First-principles data

compound & symmetry & theory & result \\
\hline
MnGa & C2/m & r²SCAN & mean Bader atomic volume of manganese 12.9 Å³; mean Bader atomic volume of gallium 15.8 Å³ \\
Ta$_{3}$AlB$_{8}$ & No. 191 & r²SCAN & mean Bader atomic volume of tantalum 11.5 Å³; mean Bader atomic volume of aluminum 4.3 Å³; mean Bader atomic volume of boron 8.6 Å³ \\
Nd$_{2}$GeCl$_{2}$ & No. 164 & r²SCAN+rVV10 & mean Bader atomic volume of neodymium 20.9 Å³; mean Bader atomic volume of germanium 34.6 Å³; mean Bader atomic volume of chlorine 32.0 Å³ \\
Ag$_{2}$RhF$_{8}$ & No. 12 & r²SCAN & mean Bader atomic volume of silver 15.8 Å³; mean Bader atomic volume of rhodium 10.2 Å³; mean Bader atomic volume of fluorine 13.7 Å³ \\